Calculated properties

JDF-L1 (Na<sub>2</sub>TiSi<sub>4</sub>O<sub>11</sub>·2H<sub>2</sub>O) was studied in DFT (r2SCAN), where its vibrational entropy (50 K) equals 34 J/(mol K), its vibrational entropy (100 K) equals 106 J/(mol K), its vibrational entropy (200 K) equals 257 J/(mol K), its vibrational entropy (298 K) equals 389 J/(mol K), its vibrational entropy (600 K) equals 689 J/(mol K) and its vibrational entropy (1000 K) equals 950 J/(mol K). In the lab, In2Se3 (SOL-A) shows a standard entropy of 48.1 cal/(mol K) (298 K). gamma-indium sesquiselenide (In2Se3) was studied in r2SCAN+rVV10, where its vibrational entropy (50 K) equals 36.5 J/(mol K), its vibrational entropy (100 K) equals 87.0 J/(mol K), its vibrational entropy (200 K) equals 159.0 J/(mol K), its vibrational entropy (298 K) equals 205.5 J/(mol K), its vibrational entropy (600 K) equals 291.0 J/(mol K) and its vibrational entropy (1000 K) equals 354.5 J/(mol K). lithium permanganate (LiMnO4) (Cmcm) was studied in DFT (r2SCAN), where its vibrational entropy (50 K) equals 9.6 J/(mol K), its vibrational entropy (100 K) equals 33.0 J/(mol K), its vibrational entropy (200 K) equals 80.4 J/(mol K), its vibrational entropy (298 K) equals 118.8 J/(mol K), its vibrational entropy (600 K) equals 204.0 J/(mol K) and its vibrational entropy (1000 K) equals 274.8 J/(mol K). CaAgAsO<sub>4</sub> (Cmcm) was studied in DFT (r2SCAN), where its vibrational entropy (50 K) equals 20.3 J/(mol K), its vibrational entropy (100 K) equals 56.0 J/(mol K), its vibrational entropy (200 K) equals 120.4 J/(mol K), its vibrational entropy (298 K) equals 170.8 J/(mol K), its vibrational entropy (600 K) equals 275.8 J/(mol K) and its vibrational entropy (1000 K) equals 360.5 J/(mol K). Al2(CN2)3 (R-3c) was studied in DFT (r2SCAN), where its vibrational entropy (50 K) equals 3 J/(mol K), its vibrational entropy (100 K) equals 20 J/(mol K), its vibrational entropy (200 K) equals 76 J/(mol K), its vibrational entropy (298 K) equals 131 J/(mol K), its vibrational entropy (600 K) equals 265 J/(mol K) and its vibrational entropy (1000 K) equals 385 J/(mol K). CaC<sub>2</sub>O<sub>4</sub>·3H<sub>2</sub>O (P-1) was studied in r2SCAN+rVV10, where its vibrational entropy (50 K) equals 18 J/(mol K), its vibrational entropy (100 K) equals 61 J/(mol K), its vibrational entropy (200 K) equals 147 J/(mol K), its vibrational entropy (298 K) equals 221 J/(mol K), its vibrational entropy (600 K) equals 394 J/(mol K) and its vibrational entropy (1000 K) equals 549 J/(mol K). Within DFT (r2SCAN), Ti<sub>2</sub>Ni<sub>2</sub>SnSb (I-42d) is found to have a vibrational entropy (50 K) of 12.0 J/(mol K), a vibrational entropy (100 K) of 51.6 J/(mol K), a vibrational entropy (200 K) of 127.8 J/(mol K), a vibrational entropy (298 K) of 181.2 J/(mol K), a vibrational entropy (600 K) of 282.0 J/(mol K) and a vibrational entropy (1000 K) of 357.6 J/(mol K). CaBi<sub>4</sub>Si<sub>3</sub>O<sub>13</sub> (P6<sub>3</sub>) was studied in DFT (r2SCAN), where its vibrational entropy (50 K) equals 55 J/(mol K), its vibrational entropy (100 K) equals 153 J/(mol K), its vibrational entropy (200 K) equals 330 J/(mol K), its vibrational entropy (298 K) equals 470 J/(mol K), its vibrational entropy (600 K) equals 775 J/(mol K) and its vibrational entropy (1000 K) equals 1027 J/(mol K). Within r2SCAN+rVV10, Ge<sub>4</sub>Te<sub>3</sub>Se (R3m) is found to have a vibrational entropy (50 K) of 56.8 J/(mol K), a vibrational entropy (100 K) of 149.6 J/(mol K), a vibrational entropy (200 K) of 272.8 J/(mol K), a vibrational entropy (298 K) of 348.8 J/(mol K), a vibrational entropy (600 K) of 486.4 J/(mol K) and a vibrational entropy (1000 K) of 588.0 J/(mol K). Within DFT (r2SCAN), erbium stannate (Er2Sn2O7) (Fd-3m) is found to have a vibrational entropy (50 K) of 18 J/(mol K), a vibrational entropy (100 K) of 62 J/(mol K), a vibrational entropy (200 K) of 153 J/(mol K), a vibrational entropy (298 K) of 230 J/(mol K), a vibrational entropy (600 K) of 396 J/(mol K) and a vibrational entropy (1000 K) of 529 J/(mol K). Within DFT (r2SCAN), MgZnO<sub>2</sub> (I-42d) is found to have a vibrational entropy (50 K) of 4.0 J/(mol K), a vibrational entropy (100 K) of 16.8 J/(mol K), a vibrational entropy (200 K) of 46.0 J/(mol K), a vibrational entropy (298 K) of 73.2 J/(mol K), a vibrational entropy (600 K) of 132.8 J/(mol K) and a vibrational entropy (1000 K) of 181.6 J/(mol K). Mn2CoSb (Imm2) was studied in DFT (r2SCAN), where its vibrational entropy (50 K) equals 16.4 J/(mol K), its vibrational entropy (100 K) equals 52.0 J/(mol K), its vibrational entropy (200 K) equals 108.0 J/(mol K), its vibrational entropy (298 K) equals 145.2 J/(mol K), its vibrational entropy (600 K) equals 213.2 J/(mol K) and its vibrational entropy (1000 K) equals 263.6 J/(mol K). Within DFT (r2SCAN), LiTaTeO<sub>6</sub> (R3) is found to have a vibrational entropy (50 K) of 6.3 J/(mol K), a vibrational entropy (100 K) of 29.7 J/(mol K), a vibrational entropy (200 K) of 92.7 J/(mol K), a vibrational entropy (298 K) of 150.3 J/(mol K), a vibrational entropy (600 K) of 280.8 J/(mol K) and a vibrational entropy (1000 K) of 388.8 J/(mol K). Within r2SCAN+rVV10, Ag<sub>3</sub>TaS<sub>4</sub> (P-43m) is found to have a vibrational entropy (50 K) of 60.8 J/(mol K), a vibrational entropy (100 K) of 126.4 J/(mol K), a vibrational entropy (200 K) of 226.4 J/(mol K), a vibrational entropy (298 K) of 296.0 J/(mol K), a vibrational entropy (600 K) of 428.8 J/(mol K) and a vibrational entropy (1000 K) of 529.6 J/(mol K). Within DFT (r2SCAN), BaAlF5 (P212121) is found to have a vibrational entropy (50 K) of 14.0 J/(mol K), a vibrational entropy (100 K) of 46.9 J/(mol K), a vibrational entropy (200 K) of 111.3 J/(mol K), a vibrational entropy (298 K) of 163.8 J/(mol K), a vibrational entropy (600 K) of 272.3 J/(mol K) and a vibrational entropy (1000 K) of 358.4 J/(mol K). Within DFT (r2SCAN), Ge3Sb4O12 (I-43d) is found to have a vibrational entropy (50 K) of 40 J/(mol K), a vibrational entropy (100 K) of 127 J/(mol K), a vibrational entropy (200 K) of 293 J/(mol K), a vibrational entropy (298 K) of 424 J/(mol K), a vibrational entropy (600 K) of 707 J/(mol K) and a vibrational entropy (1000 K) of 937 J/(mol K). Experiment gives CaCl2 (Pnnm) a standard entropy of 104.6 J/(mol K). Within r2SCAN+rVV10, orthorhombic calcium dichloride (CaCl2) (Pnnm) is found to have a vibrational entropy (50 K) of 14.1 J/(mol K), a vibrational entropy (100 K) of 39.3 J/(mol K), a vibrational entropy (200 K) of 79.8 J/(mol K), a vibrational entropy (298 K) of 107.1 J/(mol K), a vibrational entropy (600 K) of 157.8 J/(mol K) and a vibrational entropy (1000 K) of 195.6 J/(mol K). Within DFT (r2SCAN), BaSn4(PO4)6 (R-3) is found to have a vibrational entropy (50 K) of 46 J/(mol K), a vibrational entropy (100 K) of 154 J/(mol K), a vibrational entropy (200 K) of 388 J/(mol K), a vibrational entropy (298 K) of 592 J/(mol K), a vibrational entropy (600 K) of 1057 J/(mol K) and a vibrational entropy (1000 K) of 1460 J/(mol K). Within DFT (r2SCAN), magnesium metaborate (MgB2O4) (C2/c) is found to have a vibrational entropy (50 K) of 0.7 J/(mol K), a vibrational entropy (100 K) of 7.7 J/(mol K), a vibrational entropy (200 K) of 33.6 J/(mol K), a vibrational entropy (298 K) of 63.7 J/(mol K), a vibrational entropy (600 K) of 146.3 J/(mol K) and a vibrational entropy (1000 K) of 224.7 J/(mol K). NiUO4 (Imma) was studied in r2SCAN+U, where its vibrational entropy (50 K) equals 9.0 J/(mol K), its vibrational entropy (100 K) equals 32.4 J/(mol K), its vibrational entropy (200 K) equals 85.2 J/(mol K), its vibrational entropy (298 K) equals 129.0 J/(mol K), its vibrational entropy (600 K) equals 220.8 J/(mol K) and its vibrational entropy (1000 K) equals 294.0 J/(mol K). Within DFT (r2SCAN), Ca2InN (Cmcm) is found to have a vibrational entropy (50 K) of 16.8 J/(mol K), a vibrational entropy (100 K) of 43.6 J/(mol K), a vibrational entropy (200 K) of 90.8 J/(mol K), a vibrational entropy (298 K) of 124.8 J/(mol K), a vibrational entropy (600 K) of 190.4 J/(mol K) and a vibrational entropy (1000 K) of 240.8 J/(mol K). molybdenum dinitride (MoN2) (P6<sub>3</sub>/mmc) was studied in DFT (r2SCAN), where its vibrational entropy (50 K) equals 0.6 J/(mol K), its vibrational entropy (100 K) equals 3.6 J/(mol K), its vibrational entropy (200 K) equals 16.5 J/(mol K), its vibrational entropy (298 K) equals 30.9 J/(mol K), its vibrational entropy (600 K) equals 69.6 J/(mol K) and its vibrational entropy (1000 K) equals 104.1 J/(mol K). Within r2SCAN+rVV10, potassium chloropalladite (K2PdCl4) (P4/mmm) is found to have a vibrational entropy (50 K) of 37.8 J/(mol K), a vibrational entropy (100 K) of 100.8 J/(mol K), a vibrational entropy (200 K) of 197.4 J/(mol K), a vibrational entropy (298 K) of 261.1 J/(mol K), a vibrational entropy (600 K) of 379.4 J/(mol K) and a vibrational entropy (1000 K) of 467.6 J/(mol K). Ca<sub>2</sub>PtAlO<sub>6</sub> (P2<sub>1</sub>/c) was studied in DFT (r2SCAN), where its vibrational entropy (50 K) equals 7 J/(mol K), its vibrational entropy (100 K) equals 34 J/(mol K), its vibrational entropy (200 K) equals 109 J/(mol K), its vibrational entropy (298 K) equals 177 J/(mol K), its vibrational entropy (600 K) equals 327 J/(mol K) and its vibrational entropy (1000 K) equals 448 J/(mol K).